DFT results

r2SCAN+rVV10 run on KHIBr in Pm finished: hole density of states mass = 2.7 m_e, effective density of valence states at 300 K = 1.1e+20 per cm³, distance to the next valence band = 0.02 eV